Crystal, Space group, Case, Functional, Remark, Result
Sr4GeN4, "P2_1/c, No. 14", -, r2SCAN shifted to the HSE06 gap, -, static index of refraction (electronic only) 2.36; ion-clamped dielectric constant 5.56; refractive index at a wavelength of 589 nm 2.67; static electronic birefringence 0.111; 589 nm birefringence 0.151; photon energy at which the direct absorption coefficient reaches 1 μm⁻¹ 2.03 eV
a-Fe74Zr17C9, -, -, r²SCAN, a learned potential made the glass, mass per unit volume 7.264 g cm⁻³; ΔE_form 0.072 eV atom⁻¹
Sr2MnGe2O7, P-421m, -, r2SCAN+U shifted to the HSE06 gap, -, static index of refraction (electronic only) 1.73; ion-clamped dielectric constant 2.99; refractive index at a wavelength of 589 nm 1.75; static electronic birefringence 0.033; 589 nm birefringence 0.033; Abbe number 40
SnLa7, "Fm-3m, No. 225", -, r²SCAN, -, Fermi-level DOS projected onto La 5d orbitals (per eV per La atom) 1.08; Fermi-level DOS projected onto La 4f orbitals (per eV per La atom) 0.12; Fermi-level DOS projected onto Sn 5s orbitals (per eV per Sn atom) 0.014; Fermi-level DOS projected onto Sn 5p orbitals (per eV per Sn atom) 0.55
infinite-layer CuBaO2, -, "neutral Va_O center, 32-atom cell", GGA-PBEsol, -, electronic density of states near the Fermi level (within about 0.4 eV) 0.219 states/eV per atom
MoTa5, "Cmmm, No. 65", -, HSE, -, lowest ω_opt(Γ) (< 0 if imaginary) 93.21 cm^-1
beta-SeO2, "Pmc2_1, No. 26", H_i center, r2SCAN+rVV10 with HSE06 band edges, "The perfect crystal gains by a distortion that a defect or a carrier set off in another calculation, so it is probably unstable at 0 K, and these numbers are for the undistorted form", luminescence band width at 300 K for capture of a hole by the defect with charge 0 0.75 eV
AgNdAs2, "Pnma, No. 62", -, r²SCAN, -, real relative permittivity (n² − k²) at 633 nm 11; imaginary dielectric function ε_2(633 nm) 17